Computed values

Cu$_2$MoCl$_6$ [R3, no. 146]; HSE06+D3(BJ) (remark: another spin order may be lower); net magnetic moment per f.u. 2.00 μ_B
LiNbO3 [Pna21]; DFT-HSE06; net magnetic moment per f.u. 0.00 μ_B
Ta$_3$V$_6$Hg$_2$B$_{16}$ [Immm, no. 71]; DFT-r2SCAN; net magnetic moment per f.u. 0.00 μ_B
LaB$_2$N$_3$ [Cm, no. 8]; DFT-r2SCAN; net magnetic moment per f.u. 0.00 μ_B
Ti$_2$TaO$_2$N$_3$ [Cmcm, no. 63]; DFT-HSE06; net magnetic moment per f.u. 0.00 μ_B
Tl2ZrS3 [P21/m]; r2SCAN+rVV10; net magnetic moment per f.u. 0.00 μ_B
AgY$_2$MnO$_6$ [P2$_1$/c, no. 14]; DFT-PBE; net magnetic moment per f.u. 2.0 μ_B
Fe$_2$Pd$_4$As [P$\bar{4}$m2, no. 115]; DFT-r2SCAN; net magnetic moment per f.u. 0.00 μ_B
infinite-layer CaCoO$_2$ [P4/mmm, no. 123]; HSEsol (remark: another spin order may be lower); net magnetic moment per f.u. 2.51 μ_B
ScTiNi$_2$C$_4$ [P4mm, no. 99]; DFT-r2SCAN; net magnetic moment per f.u. 0.00 μ_B
Y$_2$NbRu$_3$ [Cmmm, no. 65]; DFT-PBEsol; net magnetic moment per f.u. 0.00 μ_B
CsNiPaSe3 [P21/m]; r2SCAN+rVV10; net magnetic moment per f.u. 0.05 μ_B
AgRuO4 [I41/a]; DFT-r2SCAN; net magnetic moment per f.u. 0.23 μ_B
GeSi$_3$ [P$\bar{4}$m2, no. 115]; DFT-r2SCAN; net magnetic moment per f.u. 0.00 μ_B
Zr$_4$Os$_5$Al [R$\bar{3}$m, no. 166]; DFT-PBE; net magnetic moment per f.u. 0.00 μ_B
NiAuCu$_2$ [R3m, no. 160]; DFT-r2SCAN (remark: doubtful; another spin order may be lower); net magnetic moment per f.u. 0.54 μ_B
orthorhombic-II ZrO$_2$; r2SCAN+rVV10; net magnetic moment per f.u. 0.00 μ_B
Rb$_2$LiLuF$_6$ [Fm$\bar{3}$m, no. 225]; DFT-PBE; net magnetic moment per f.u. 0.00 μ_B
corundum-type V$_2$O$_3$ [R$\bar{3}$c, no. 167]; r2SCAN+D3(BJ)-ATM (remark: other calculations of this phase find no net moment); net magnetic moment per f.u. 4.0 μ_B
KCaP [P4/nmm, no. 129]; DFT-r2SCAN; net magnetic moment per f.u. 0.00 μ_B
Rb$_2$CuF$_4$ [Cmce, no. 64]; DFT-PBE; net magnetic moment per f.u. 1.00 μ_B
Co$_2$(PO$_4$)(P$_2$O$_7$) [Amm2, no. 38]; r2SCAN+U (remark: the magnetic order is undecided); net magnetic moment per f.u. 0.00 μ_B
Ba3SnO [Imma]; r2SCAN+rVV10; net magnetic moment per f.u. 0.00 μ_B
CaCu$_6$Ga$_6$ [Immm, no. 71]; DFT-r2SCAN; net magnetic moment per f.u. 0.00 μ_B